[HSE06+D3] BaTe3O8 (P42/m): theoretical lowest direct bandgap = 3.88 eV, ρ = 6.65 g/cc, decomposition energy ΔEd (compound minus competing phases) = -2 meV per atom
[DFT-r2SCAN] Fe6GaTl (P4/mmm), (001) plane strained biaxially by +1.5%: total magnetic moment per atom = 1.93 Bohr magnetons per atom
[r²SCAN + spin-orbit coupling] Mg3(AsO4)2 (I-4): r2SCAN band gap with spin-orbit coupling = 4.22 eV
[DFT-r2SCAN] BiZnF5 (C2/c): m*_DOS (electrons) = 1.2 m_0, Nc at 300 K = 3.3e+19 per cm³, energy of the next conduction band above the lowest one = 0.85 eV, hole effective mass mp* = 1.3 m_0, DOS effective mass m*_DOS (holes) = 4.6 m_0, NV (300 K) = 2.5e+20 per cm³